First-principles data

* AlSi₂C₄P [I4̄2m]: r²SCAN, harmonic upper bound over lower bound of the lowest forbidden phonon frequency range (DFT-r2SCAN, 1 if there is none) 1.11, zero-point energy (r2SCAN) 110.0 meV per atom, phonon entropy at 298 K calculated with r2SCAN 68.0 J/(mol K)
* PdIrF₆ [R3̄]: r²SCAN S_vib at 50 K 21.6 J/(mol K), S_vib at 100 K 63.2 J/(mol K), S_vib at 200 K 140.8 J/(mol K), S_vib at 298 K 202.4 J/(mol K), S_vib at 600 K 328.0 J/(mol K), S_vib at 1000 K 427.2 J/(mol K)
* Ti₂MnIr₂CuGa₂ [P4̄m2]: PBEsol+DMFT γel 6.888 mJ/(mol K²)
* MoTaW4 [Cmmm]: PBEsol+DMFT γel 5.898 mJ/(mol K²)
* Sc₃Mn [Cmcm]: r²SCAN ΔE_hull 30 meV per atom, atomisation energy per atom 3.85 eV per atom, density of states at the Fermi energy 1.11 per eV per atom, γ_bare 10.44 mJ/(mol K²), theoretical density 3.54 g cm⁻³
* La2Ni4Al5 [Fmmm]: r²SCAN ΔE_hull 97 meV per atom, atomisation energy per atom 4.57 eV per atom, density of states at the Fermi energy 0.47 per eV per atom, γ_bare 12.1 mJ/(mol K²), theoretical density 5.59 g cm⁻³
* a-Si₃₅.₃Ca₅.₇O₂₄.₂N₃₄.₈: r²SCAN+rVV10 (remark: a learned potential made the glass) vibrational entropy at room temperature 1.50 k_B per atom, phonon zero-point energy 104 meV per atom
* Cu₂PdGa [P4/mmm]: r²SCAN ΔE_hull 42 meV per atom, atomisation energy per atom 3.97 eV per atom, density of states at the Fermi energy 0.42 per eV per atom, γ_bare 3.92 mJ/(mol K²), theoretical density 9.68 g cm⁻³
* Ag₃SbTe₃ [R3̄]: r²SCAN+rVV10 constant-volume heat capacity (Cv, 50 K) 108.5 J/(mol K), constant-volume heat capacity (Cv, 100 K) 151.9 J/(mol K), constant-volume heat capacity (Cv, 200 K) 168.0 J/(mol K), constant-volume heat capacity (Cv, 298 K) 171.5 J/(mol K), constant-volume heat capacity (Cv, 600 K) 173.6 J/(mol K), constant-volume heat capacity (Cv, 1000 K) 174.3 J/(mol K)
* Hf4Zr3TiO4 [Cm]: PBEsol+DMFT γel 8.12 mJ/(mol K²)
* BaCo₂Ga₂ [I4/mmm]: PBEsol+DMFT γel 5.460 mJ/(mol K²)
* K₂MnSe₂ [Ibam]: r²SCAN+rVV10 constant-volume heat capacity (Cv, 50 K) 53.5 J/(mol K), constant-volume heat capacity (Cv, 100 K) 94.0 J/(mol K), constant-volume heat capacity (Cv, 200 K) 115.0 J/(mol K), constant-volume heat capacity (Cv, 298 K) 120.5 J/(mol K), constant-volume heat capacity (Cv, 600 K) 123.5 J/(mol K), constant-volume heat capacity (Cv, 1000 K) 124.5 J/(mol K)
* Ca₂AlSi [Amm2]: r²SCAN ΔE_hull 21 meV per atom, atomisation energy per atom 3.58 eV per atom, density of states at the Fermi energy 0.29 per eV per atom, γ_bare 2.76 mJ/(mol K²), theoretical density 2.16 g cm⁻³
* Zr₂AuAl [I4/mmm]: r²SCAN ΔE_hull 80 meV per atom, atomisation energy per atom 5.11 eV per atom, density of states at the Fermi energy 0.90 per eV per atom, γ_bare 8.52 mJ/(mol K²), theoretical density 8.77 g cm⁻³, formation energy per atom including spin-orbit coupling -0.533 eV per atom
* CaCo₂P₂ [I4/mmm], double counting: fixed, bands: pbesol, kelvin: 600: PBEsol+DMFT at 600 K with a fixed double counting proportion of states on the magnetic ions at the poorer edge of the DMFT band gap, defined as 0 if the gap is absent or set by a broad band 0.00 %, electronic heat capacity coefficient by DMFT 25.5 mJ/(mol K²)
* CSi₅ [P2/m]: r²SCAN frequency of the lowest Γ-point optical mode (negative values denote imaginary frequencies) 120.6 cm^-1, linear CTE α_avg (300 K) 2.634 ×10⁻⁶ K⁻¹, macroscopic Grüneisen parameter at room temperature 0.470, isobaric heat capacity Cp at room temperature 111.24 J/(mol K), entropy at 298.15 K 99.90 J/(mol K)